Calculated properties

TiVO$_{4}$ (Cmmm, orthorhombic)
functional: SevenNet-l3i5 (machine-learned potential)
unit-cell volume (12 atoms): 126.0 Å³
volume per atom: 10.50 Å³

MnFePdGa (F$\bar{4}$3m, cubic)
functional: TM
unit cell volume (16 atoms): 205.3 Å³